DFT results

r²SCAN gives cobalt diphosphide [P21/c] (temp. 300 K) a cubic forces at classical thermal displacements percent of harmonic of 12, a four phonon percent of heat carrying phonons scattering of 4 and a tunnelling percent of conductivity of 0.00.
r²SCAN+rVV10 gives CdBeTe2 [Cm] (at 600 K) a cubic forces at classical thermal displacements percent of harmonic of 29, a four phonon percent of heat carrying phonons scattering of 23 and a tunnelling percent of conductivity of 4.
r²SCAN predicts that MoTeO6 [R-3] (temp. 300 K) has a cubic forces at classical thermal displacements percent of harmonic of 13, a four phonon percent of heat carrying phonons scattering of 4 and a tunnelling percent of conductivity of 2.
r²SCAN predicts that ordered Cd0.5Zn0.5O [Pna21] (temp. 300 K) has a cubic forces at classical thermal displacements percent of harmonic of 24, a four phonon percent of heat carrying phonons scattering of 11 and a tunnelling percent of conductivity of 2.
r²SCAN predicts that SnRbIO6 [P6322] (temp. 600 K) has a cubic forces at classical thermal displacements percent of harmonic of 19, a four phonon percent of heat carrying phonons scattering of 17 and a tunnelling percent of conductivity of 10.
r²SCAN+rVV10 gives hydrogen iodate [P212121] (temp. 300 K) a cubic forces at classical thermal displacements percent of harmonic of 16.
r²SCAN+U gives FeSn(PO4)2 [P21/m] (at 300 K) a cubic forces at classical thermal displacements percent of harmonic of 13, a four phonon percent of heat carrying phonons scattering of 8 and a tunnelling percent of conductivity of 4.
r²SCAN predicts that bismuth indate [R-3] (temp. 300 K) has a cubic forces at classical thermal displacements percent of harmonic of 16, a four phonon percent of heat carrying phonons scattering of 9 and a tunnelling percent of conductivity of 17.
r²SCAN predicts that the potassium zirconium iridium oxide K3ZrIr2O9 [P63/mmc] (temp. 300 K) has a cubic forces at classical thermal displacements percent of harmonic of 17, a four phonon percent of heat carrying phonons scattering of 8 and a tunnelling percent of conductivity of 9.
r²SCAN+rVV10 predicts that the potassium protactinium arsenide KPaAs2 [R-3m] (temp. 600 K) has a cubic forces at classical thermal displacements percent of harmonic of 28, a four phonon percent of heat carrying phonons scattering of 14 and a tunnelling percent of conductivity of 2.
r²SCAN predicts that barium iodate [C2/c] (temp. 300 K) has a cubic forces at classical thermal displacements percent of harmonic of 16, a four phonon percent of heat carrying phonons scattering of 13 and a tunnelling percent of conductivity of 19.
r²SCAN+U gives the manganese hafnium fluoride MnHfF6 [R-3] (temp. 300 K) a cubic forces at classical thermal displacements percent of harmonic of 21, a four phonon percent of heat carrying phonons scattering of 35 and a tunnelling percent of conductivity of 24.
r²SCAN predicts that the molybdenum manganese phosphide MoMn2P12 [C2/c] (temp. 600 K) has a cubic forces at classical thermal displacements percent of harmonic of 17, a four phonon percent of heat carrying phonons scattering of 5 and a tunnelling percent of conductivity of 4.
r²SCAN+rVV10 predicts that MnMg4Te4Se [I-4] (temp. 300 K) has a cubic forces at classical thermal displacements percent of harmonic of 23, a four phonon percent of heat carrying phonons scattering of 16 and a tunnelling percent of conductivity of 1.
r²SCAN predicts that nickelphosphide (trinickel phosphide) (temp. 600 K) has a cubic forces at classical thermal displacements percent of harmonic of 28, a four phonon percent of heat carrying phonons scattering of 12 and a tunnelling percent of conductivity of 29.
r²SCAN+rVV10 predicts that the barium dysprosium copper telluride BaDyCuTe3 [Cmcm] (temp. 300 K) has a cubic forces at classical thermal displacements percent of harmonic of 21, a four phonon percent of heat carrying phonons scattering of 12 and a tunnelling percent of conductivity of 8.
r²SCAN gives the palladium chromium oxide PdCrO4 [Cmmm] (temp. 600 K) a cubic forces at classical thermal displacements percent of harmonic of 18, a four phonon percent of heat carrying phonons scattering of 8 and a tunnelling percent of conductivity of 2.
r²SCAN gives Gd2MoO3(SeO3)3 [P-1] (at 300 K) a cubic forces at classical thermal displacements percent of harmonic of 14, a four phonon percent of heat carrying phonons scattering of 4 and a tunnelling percent of conductivity of 9.
r²SCAN gives CuHo3SiS7 [P63] (temp. 300 K) a cubic forces at classical thermal displacements percent of harmonic of 16, a four phonon percent of heat carrying phonons scattering of 8 and a tunnelling percent of conductivity of 10.
r²SCAN gives sodium cuprate(III) [C2/m] (temp. 300 K) a cubic forces at classical thermal displacements percent of harmonic of 17, a four phonon percent of heat carrying phonons scattering of 15 and a tunnelling percent of conductivity of 1.
r²SCAN+U predicts that AgCrP2O8 [P-1] (temp. 600 K) has a cubic forces at classical thermal displacements percent of harmonic of 22, a four phonon percent of heat carrying phonons scattering of 19 and a tunnelling percent of conductivity of 16.
r²SCAN gives AlB2-type tantalum diboride (temp. 300 K) a cubic forces at classical thermal displacements percent of harmonic of 14, a four phonon percent of heat carrying phonons scattering of 9 and a tunnelling percent of conductivity of 0.00.
r²SCAN+rVV10 predicts that the zinc tin telluride Zn2SnTe4 [P-42m] (temp. 600 K) has a cubic forces at classical thermal displacements percent of harmonic of 28, a four phonon percent of heat carrying phonons scattering of 19 and a tunnelling percent of conductivity of 4.
r²SCAN+rVV10 gives the rubidium gallium sulfide RbGaS2 [C2/c] (temp. 300 K) a cubic forces at classical thermal displacements percent of harmonic of 19, a four phonon percent of heat carrying phonons scattering of 13 and a tunnelling percent of conductivity of 18.
r²SCAN gives ZrK2Ge2O7 [C2/c] (temp. 300 K) a cubic forces at classical thermal displacements percent of harmonic of 16, a four phonon percent of heat carrying phonons scattering of 21 and a tunnelling percent of conductivity of 26.
r²SCAN gives Ba2LiB5O10 [P21/m] (temp. 300 K) a cubic forces at classical thermal displacements percent of harmonic of 13, a four phonon percent of heat carrying phonons scattering of 11 and a tunnelling percent of conductivity of 13.
r²SCAN+U gives the chromium zirconium tin oxide CrZrSnO6 [P42nm] (temp. 600 K) a cubic forces at classical thermal displacements percent of harmonic of 20, a four phonon percent of heat carrying phonons scattering of 9 and a tunnelling percent of conductivity of 21.
r²SCAN+rVV10 gives Ba2GeSb4S10 [P42/mbc] (at 300 K) a cubic forces at classical thermal displacements percent of harmonic of 18, a four phonon percent of heat carrying phonons scattering of 11 and a tunnelling percent of conductivity of 39.
r²SCAN gives CoSn-type iron monostannide (temp. 300 K) a cubic forces at classical thermal displacements percent of harmonic of 16, a four phonon percent of heat carrying phonons scattering of 8 and a tunnelling percent of conductivity of 2.
r²SCAN predicts that the calcium tin sulfide Ca5SnS6 [C2/m] (temp. 600 K) has a cubic forces at classical thermal displacements percent of harmonic of 26 and a four phonon percent of heat carrying phonons scattering of 23.
r²SCAN predicts that ZnP2S6 [C2/c] (temp. 600 K) has a cubic forces at classical thermal displacements percent of harmonic of 23, a four phonon percent of heat carrying phonons scattering of 21 and a tunnelling percent of conductivity of 17.
r²SCAN gives Na2Mg(CO3)2 [R-3] (at 300 K) a cubic forces at classical thermal displacements percent of harmonic of 14.